Calculated properties

amorphous La2O3-ZrO2-TiO2-HfO2 (24.2 mol% La2O3, 22.4 mol% TiO2 and 13.7 mol% HfO2, balance ZrO2)
functional: r2SCAN
remark: a learned potential made the glass
DC dielectric constant: 23.9